First-principles data

| compound | space group | method | result |
|---|---|---|---|
| Ag2GeTeO6 | P-31c | r2SCAN | mean force-constant self-term for Ag 50 N/m; mean force-constant self-term for Ge 415 N/m; mean force-constant self-term for Te 694 N/m; mean force-constant self-term for O 231 N/m |
| Cs3Cr2Br9 | P63/mmc | r2SCAN+U+rVV10 | mean force-constant self-term for Cs 26 N/m; mean force-constant self-term for Cr 182 N/m; mean force-constant self-term for Br 66 N/m |